Calculated properties

## Na3Sn2F6Cl [R-3c, #167], Bi_Sn defect, 1 in 4
HSE06 results
remark: doubtful: it includes the strain energy of another functional's geometry
substitution energy E_sub: 1.82 eV

## HfSi2 [C2/c], Gd substituting for Hf, 1 in 10
HSE06 results
substitution energy E_sub: 0.44 eV